Crystal; Symmetry; Case; Method; Electronic heat capacity coefficient γ [mJ/(mol K²)]
tetragonal AuNi6Ir; No. 123; -; PBEsol+DMFT; 53.216
SrCo2Ga; Pmmn; -; PBEsol+DMFT; 66.40
monoclinic Ti5C3Si2; No. 12; -; PBEsol+DMFT; 6.44
tetragonal Al3AgIrCo; No. 139; -; PBEsol+DMFT; 8.172
hexagonal CuCoSr2P2; No. 187; -; PBEsol+DMFT; 23.280
Pt2Pd2Ni5; C2/m; -; PBEsol+DMFT; 97.92
tetragonal PdIr2Zr; No. 123; -; PBEsol+DMFT; 6.736
tetragonal Ni2FeMgC; No. 123; under uniaxial strain of -1.5% in the [100] direction; PBEsol+DMFT; 7.095
monoclinic AlNi5Pt6; No. 12; -; PBEsol+DMFT; 76.80
CoNi5; Cmmm; -; PBEsol+DMFT; 144.66
rhombohedral Al4Pt2Co; No. 166; ε_biax = +1.2% in the (0001) plane; PBEsol+DMFT; 3.024
trigonal Ti3S5Te; No. 157; -; PBEsol+DMFT; 3.006